Computed values

Q: What does r²SCAN give for Al4W2Ca (space group I4/mmm)?
A: The net magnetic moment is 0.00 μB/formula unit.

Task: estimate the r²SCAN result for NbInO3 (space group Pca2_1).
Answer: net magnetic moment 0.00 μB/formula unit

Q: What does HSE give for PbFeTeO6 (space group P-31m) (remark: another spin order may be lower)?
A: The net magnetic moment is 2.00 μB/formula unit.

Task: estimate the r²SCAN result for stannite CdCu2SiTe4 (space group I-42m).
Answer: net magnetic moment 0.00 μB/formula unit

Q: What does r2SCANh give for MgTiO2F2 (space group Pc)?
A: The net magnetic moment is 0.00 μB/formula unit.

Task: estimate the r²SCAN result for BAsS4 (space group I-4).
Answer: net magnetic moment 0.00 μB/formula unit

Task: estimate the r²SCAN result for erbium arsenide (ErAs) (space group P6_3/mmc) (remark: 4f moments left out).
Answer: net magnetic moment 0.00 μB/formula unit

Task: estimate the r²SCAN result for AgLuS2 (space group I41md).
Answer: net magnetic moment 0.00 μB/formula unit

Task: estimate the r²SCAN result for VLi2O3 (space group C2/m).
Answer: net magnetic moment 0.00 μB/formula unit

Q: What does GGA-PBE give for Mn2Cu3Sb4 (space group P6_3/mmc)?
A: The net magnetic moment is 5.06 μB/formula unit.

Q: What does r²SCAN give for Nb4BAs3 (space group R3m)?
A: The net magnetic moment is 0.00 μB/formula unit.

Task: estimate the r2SCAN+rVV10 result for Bi2Nb5Te2 (space group Pmna).
Answer: net magnetic moment 0.00 μB/formula unit

Q: What does r2SCAN+rVV10 give for ZnRuMnV (space group F-43m) (remark: doubtful)?
A: The net magnetic moment is 2.05 μB/formula unit.

Task: estimate the r²SCAN result for Ga2Ta2C (space group P-3m1).
Answer: net magnetic moment 0.00 μB/formula unit

Q: What does r2SCAN+U give for FeCrF6 (space group Fm-3m)?
A: The net magnetic moment is 0.00 μB/formula unit.

Task: estimate the r²SCAN result for VThO4 (space group I4_1/amd).
Answer: net magnetic moment 0.00 μB/formula unit

Q: What does r2SCAN+U give for La2ZnNiO6 (space group R-3)?
A: The net magnetic moment is 0.00 μB/formula unit.

Q: What does HSE06+D3 give for PdIBr (space group Pmn2_1)?
A: The net magnetic moment is 0.00 μB/formula unit.

Q: What does r2SCAN+rVV10 give for SnI2Br2 (space group C2/c)?
A: The net magnetic moment is 0.00 μB/formula unit.

Q: What does DFT-LDA give for SnVTe4 (space group P2/m)?
A: The net magnetic moment is 0.00 μB/formula unit.

Q: What does r2SCAN-L give for ZnMn2W (space group P4/mmm) (remark: another spin order may be lower)?
A: The net magnetic moment is 3.19 μB/formula unit.

Q: What does r²SCAN give for Nb2F9 (space group C2)?
A: The net magnetic moment is 0.00 μB/formula unit.

Task: estimate the r²SCAN result for aluminum metaborate (AlB3O6) (space group P6_3mc).
Answer: net magnetic moment 0.00 μB/formula unit

Q: What does GGA-PBE give for CuTiGe (space group Pnma)?
A: The net magnetic moment is 0.00 μB/formula unit.